When ordered BaSe0.25Te0.75 (space group Cmmm, No. 65) (under biaxial strain of -0.8% in the (001) plane) is calculated with PBEsol, the lowest optical phonon at the zone centre (negative if imaginary) is 41.20 cm⁻¹, the mean electronic relative permittivity is 6.155 and the long-wavelength refractive index (mean over directions) is 2.481.
We ran PBEsol on ordered InP0.25As0.75 (space group Pmm2, No. 25) and found that its lowest optical phonon at the zone centre (negative if imaginary) is 47.86 cm⁻¹, its mean lattice thermal conductivity at 300 K is 23.60 W/(m K) and its mean lattice thermal conductivity at 300 K with a single isotope of each element is 23.65 W/(m K).